Calculated properties

[r²SCAN] SbGaP2 (space group R3m): cell volume (hexagonal axes, Z = 3) = 321.7 Å³
[r²SCAN] PdHf5Sb3 (space group P63/mcm): cell volume = 369.2 Å³, number of atoms in the cell = 18